* orthorhombic Sr2CuGe3 in Fmmm, orthorhombic: r²SCAN critical temperature T_c (Coulomb pseudopotential μ* = 0.10) 0.00 K, critical temperature T_c (Coulomb pseudopotential μ* = 0.16) 0.00 K
* orthorhombic CaLaPt2In4 in Amm2, orthorhombic: r²SCAN DOS at the Fermi level 0.49 per eV per atom
* tetragonal MgGa2Te4 in I-4, tetragonal: r2SCAN shifted to the HSE06 gap + spin-orbit coupling n_∞ 2.80, high-frequency dielectric constant 7.82, refractive index at a wavelength of 589 nm 3.28, birefringence in the long-wavelength limit 0.021, birefringence (λ = 589 nm) 0.059, photon energy hν at the 1 per micron onset of direct absorption 2.20 eV
* ZnO1−xSx (x = 0.067) in P6_3mc, hexagonal, random alloy: r²SCAN average Zn–O bond length 1.98 Å, average Zn–S bond length 2.25 Å
* Al2GeO4F2 in Pnma, (100) surface, ending in half a plane of O2F4 over 2 Al, from the bulk band edges: HSE surface electron affinity χ 4.8 eV
* monoclinic Tl4ZrTe4 in C2/m, monoclinic: MACE-MPA-0 (machine-learned potential) (remark: doubtful: it relaxed to a cell whose proportions differ from the given one's by over 8%) formation energy -0.5 eV atom⁻¹
* monoclinic MnPdO4 in P2_1/c, monoclinic: r2SCAN+U formation energy -1.2 eV atom⁻¹
* TiPdCu in Pnma: r²SCAN magnitude of e²qQ/h at the Pd site 95.7 MHz, highest NQR transition frequency for Pd 28.1 MHz, V_zz(Cu) -1.19 ×10²¹ V/m², asymmetry parameter of the electric field gradient at Cu 0.03, magnitude of e²qQ/h at the Cu site 6.31 MHz, highest NQR transition frequency for Cu 3.15 MHz